Simulation summary

Compound, Functional, Remark, Result
Pd(111)/baddeleyite-type ZrO2(111), r2SCAN+rVV10, this method failed a lab check: a work of adhesion's change between two substrates, ideal work of separation (W_sep) 1.28 J/m^2; interfacial work of adhesion (bounded above by 2γ of the metal) 1.28 J/m^2; contact angle (CA) 109 °
Re(0001)/WO3(001), r2SCAN+rVV10, the interface didn't stay intact; this method failed a lab check: a work of adhesion's change between two substrates, ideal work of separation (W_sep) 1.78 J/m^2; interfacial work of adhesion (bounded above by 2γ of the metal) 1.78 J/m^2; contact angle (CA) 116 °
P63/mmc Nb4AlC3(0001) on P4/nmm PaAs2(001), r2SCAN+rVV10, -, separation work 3.35 J/m^2; closest atomic contact across the interface 2.64 Å; work function difference (Nb4AlC3 minus PaAs2) -0.10 eV
P3121 BeF2(10-11) on Fm-3m SrS(100), r2SCAN+rVV10, -, separation work 0.670 J/m^2; closest atomic contact across the interface 2.10 Å; interface dipole 1.30 eV
PtSb(10-10) (P63/mmc)/YPd3(100) (Pm-3m) stack, r2SCAN+rVV10, -, separation work 2.41 J/m^2; closest atomic contact across the interface 2.47 Å; work function difference (PtSb minus YPd3) -0.22 eV
Ti2AlC(0001) (P63/mmc)/Ti3AlC2(0001) (P63/mmc) stack, r2SCAN+rVV10, -, separation work 4.70 J/m^2; closest atomic contact across the interface 2.86 Å; work function difference (Ti2AlC minus Ti3AlC2) 0.44 eV
Au(110) (Fm-3m)/Sc2O3(110) (Ia-3) stack, r2SCAN+rVV10, this method failed a lab check: work of separation, separation work 0.963 J/m^2
"GeO2(110) (P42/mnm)/SrCN2(01-12) (R-3m) stack, fit 2", r2SCAN+rVV10, -, separation work 1.15 J/m^2; closest atomic contact across the interface 1.88 Å; interface dipole 3.09 eV